Computed values

formula, space group, case, theory, E_vac − E_CBM [eV]
(010)-oriented SrVF₅ surface, P2₁/c, "terminated by half a plane of F over F, from the bulk band edges", r2SCAN+U, 4.28